Computed values

At the r2SCAN level, the (110) surface of BaAu$_2$Al$_3$ (C2/m, #12) (8.4 Å film) shows a surface energy per unit area of 0.93 J m-2.

According to HSE06, the (100) surface of PtSnO$_4$ (I4$_1$md, #109) (top layer O, then PtSnO$_2$, from the bulk band edges) has a CBM depth below vacuum of 5.61 eV.

At the r2SCAN level, Y$_2$Te$_2$S (Ibam, #72) shows a r2SCAN E$_g$ w/o SOC of 0.26 eV.

According to r²SCAN+U, V$_2$Si$_2$O$_7$ (Fd$\bar{3}$m, #227) (at 300 K) has a median free path ℓ of the phonons that carry heat of 2.8 nm, a median group velocity of heat-carrying phonons of 4.5 km/s and a median lifetime of the phonons responsible for heat conduction of 0.98 ps.

According to r2SCAN, Ti$_3$CS$_3$ (P2$_1$/m, #11) has a Ti-3d N(E$_F$) per eV per Ti atom of 0.54, a C-2p N(E$_F$) per eV per C atom of 0.025 and a S-3p N(E$_F$) per eV per S atom of 0.070.

According to PBEsol, bismuth iridate pyrochlore (+0.8% uniaxial strain along [111]) has a DOS within ~0.4 eV of E$_F$ of 0.342 states/eV per atom, an energy relative to the unstrained structure of 0.536 meV per atom and a uniaxial stress (tension positive) of 1.875 GPa.

According to r2SCAN, Zn$_3$P$_2$S$_8$ (P$\bar{4}$n2, #118) has a shear modulus of 22.3 GPa, an elastic modulus of 56.6 GPa, a Poisson ratio of 0.27, a calculated density of 3.06 g/cc, a bulk modulus of 40.1 GPa and a Ranganathan–Ostoja-Starzewski anisotropy index of 1.3.

According to r2SCAN, PdPt$_3$ (Cmmm, #65) has a shortest Pd–Pd distance of 2.77 Å and a shortest Pt–Pt distance of 2.77 Å.

At the r2SCAN level, Mg2Au on 6H-SiC(000-1) shows an interfacial energy of 1.59 J m-2.

According to r2SCAN, YMoN$_3$ (P2$_1$/m, #11) (at 600 K) has a lattice thermal conductivity κ$_L$ in the a direction of 5.4 W/m-K, a κ$_L$ along b of 10 W/m-K and a κ$_L$,c of 5.0 W/m-K.

At the r²SCAN+rVV10 level, Ba$_2$In$_2$Bi$_5$ (P4/mmm, #123) shows an avg. Bader vol. (Ba) of 29.2 Å3, an avg. Bader vol. (In) of 29.1 Å3 and an avg. Bader vol. (Bi) of 37.1 Å3.

At the r2SCAN level, Pd3Cu (Pm-3m) shows a bare Drude plasma energy of 6.83 eV, a first (lowest) plasmon energy of 7.83 eV, a −ε′/ε″ (633 nm) of 0.71, a solar absorptivity of the opaque material of 27 %, a light transmittance τ$_v$ of a 10 nm layer of 23 % and an interband ε$_2$ averaged over 800–2500 nm of 36.

According to HSE06, a Vac$_\text{Ga}$-Ca$_\text{Ga}$ pair in wurtzite gallium nitride (P6$_3$mc, #186) (remark: the host may rearrange around Ca_Ga–v_Ga(0); Ca_Ga–v_Ga can rearrange into a lower defect) has a pairing energy ((Ca$_\text{Ga}$-Vac$_\text{Ga}$)$^{0}$ formed from Ca$_\text{Ga}^{-}$ + Vac$_\text{Ga}^{+}$, positive if bound) of 1.85 eV.

At the r2SCAN level, the (101) surface of YRh4ZnIn2 (P4/mmm) (ending in Rh over YZn and, on the other side, ending in Rh over 2 In) shows an averaged surface energy E$_{surf}$ of 1.83 J m-2 and an isotropic part of the mean tensile surface stress of 2.0 N/m.

At the r2SCAN level, Ba$_5$Re$_3$O$_{15}$Cl (P6$_3$cm, #185) shows an energy above the convex hull of 0.0 meV per atom, a crystal binding energy relative to isolated atoms of 5.79 eV/atom, a calculated density of 6.21 g/cc and an energy of formation including the spin-orbit interaction of -2.581 eV/atom.

At the r2SCAN level, the (11$\bar{2}$0) surface of Au$_2$SbTe (R$\bar{3}$m, #166) (8.1 Å film) (remark: doubtful) shows a DOS within ~0.2 eV of E$_F$ of 0.504 states/eV per atom.